DFT results

When Mg5PdZn (P4/mmm) is calculated with HISS, the computed electronic band gap is 0.00 eV.
When Tl3ZrSb3S8 (R-3m) is calculated with r²SCAN+rVV10 shifted to the HSE06 gap, the computed onset energy in excess of the band gap E_g is 0.57 eV, the photon energy at which the direct absorption coefficient reaches 10 μm⁻¹ is 1.93 eV, the α at 589 nm (direct transitions only) is 24 per μm and the theoretical maximum power conversion efficiency of a 0.5 μm thick solar cell from direct absorption is 17.9 %.
When Ti2In(11-20) surface (P6_3/mmc, no. 194) (4.7 Å thick layer) is calculated with DFT-r2SCAN, the electron work function is 4.20 eV.
We ran r²SCAN+U on Sr2YNi2AlO7 (Ima2, no. 46) and found that its 2p-projected electron count per O site in the occupied bands is 5.2 and its oxygen 2p band centre (filled states only, valence band top at zero) is -3.18 eV.
We ran DFT-r2SCAN on Hf5Ge3 (P6_3/mcm, no. 193) and found that its shear modulus is 82.0 GPa, its tensile modulus is 206 GPa, its Poisson ratio (ν) is 0.26, its theoretical density is 12.2 g/cc, its B is 141 GPa and its universal anisotropy is 0.17.
We ran DFT-HSE06 on BaP8(010) surface (P-1, no. 2) (P termination above BaP2, from the bulk band edges) and found that its valence band maximum below the vacuum level is 4.75 eV.
We ran DFT-r2SCAN on V7S8 (P-1) and found that its magnetic moment per atom is 0.20 μB per atom.
We ran r²SCAN+rVV10 on LiCaBi (Pnma) and found that its E_above_hull is 0.0 meV atom⁻¹, its E_coh is 3.10 eV atom⁻¹, its theoretical density is 5.53 g/cc and its spin-orbit-corrected formation energy per atom is -0.943 eV atom⁻¹.